We ran r2SCAN+rVV10 on tetragonal silicon diselenide [P42/nmc] and found that its cell volume is 146.9 Å³ and its number of atoms in the cell is 6.
When monoclinic Fe2Pt3Ni [C2/m] is calculated with PET-OMat-S (machine-learned potential), the cell volume (12 atoms) is 165.8 Å³.
We ran GGA-PBEsol on monoclinic InCu7O4 [P2/m] and found that its cell volume (Z = 1) is 165.9 Å³.
We ran SOGGA on chalcopyrite cadmium germanium phosphide [I-42d] and found that its cell volume is 350.2 Å³ and its number of atoms in the cell is 16.
When monoclinic metatelluric acid [P21/c] is calculated with r2SCAN+rVV10, the cell volume is 131.9 Å³ and the number of atoms in the cell is 14.
When LiPrHf2N4 [Cmcm] is calculated with r²SCAN, the cell volume is 389.4 Å³ and the number of atoms in the cell is 32.
We ran PW91 on chalcopyrite CuInS2 [I-42d] and found that its cell volume is 349.0 Å³ and its number of atoms in the cell is 16.
When rhombohedral ordered Ge0.4Sn0.6 [R-3m] is calculated with PET-MAD-S 1.6 (machine-learned potential), the cell volume (hexagonal axes, 30 atoms) is 910.6 Å³.
When cubic ZnCo2Ga [Fm-3m] is calculated with HISS, the cell volume is 179.6 Å³ and the number of atoms in the cell is 16.
We ran MACE-MPA-0 (machine-learned potential) on monoclinic ordered In0.25Al0.75N [Pm] and found that its cell volume (8 atoms) is 94.92 Å³.
We ran r2SCAN+rVV10 on reidite (ZrSiO4) [I41/a] and found that its cell volume is 235.2 Å³ and its number of atoms in the cell is 24.
We ran AM05 on monoclinic YH2S2Cl [P21/m] and found that its cell volume is 219.2 Å³ and its number of atoms in the cell is 12.
We ran r²SCAN on quaternary Heusler MnFeCoGa [F-43m] and found that its cell volume (16 atoms) is 194.1 Å³.
We ran r2SCAN+rVV10 on rhombohedral Tl2Ti(BO3)2 [R-3m] and found that its cell volume (hexagonal axes, 33 atoms) is 433.9 Å³.
When tetragonal BaLa2Cu2N3 [I4/mmm] is calculated with r²SCAN, the cell volume is 293.3 Å³ and the number of formula units Z is 2.
We ran GGA-PBEsol on Co6Ni2SiGe3 [P3m1] and found that its cell volume is 131.8 Å³ and its number of atoms in the cell is 12.
When zinc-blende tin carbide is calculated with GGA-PBEsol, the cell volume is 127.6 Å³ and the number of atoms in the cell is 8.
When tetragonal BaPbF4 [P4/nmm] is calculated with HSE06+D3, the cell volume is 207.0 Å³ and the number of formula units Z is 2.
We ran GGA-PBEsol on tetragonal Y8Cu3Au3Zn2 [I4/mmm] and found that its cell volume (32 atoms) is 686.4 Å³ and its volume per atom is 21.45 Å³.
When MgCdZn3S5 [R3m] is calculated with PET-OMat-S (machine-learned potential), the cell volume (hexagonal axes) is 657.7 Å³, the number of formula units Z is 3 and the volume per atom is 21.92 Å³.
When LiAl2 [Fm-3m] is calculated with RPBE, the cell volume is 221.1 Å³ and the number of formula units Z is 4.
We ran GGA-PBEsol on rhombohedral TiScAl2O6 [R3] and found that its cell volume (hexagonal axes) is 288.7 Å³, its number of atoms in the cell is 30 and its volume per atom is 9.625 Å³.
When hexagonal Ca2Rh12Sn7 [P-6] is calculated with r²SCAN, the cell volume (21 atoms) is 382.0 Å³.
We ran r²SCAN on cubic tin(IV) sulfide [Fd-3m] and found that its cell volume (48 atoms) is 1137 Å³.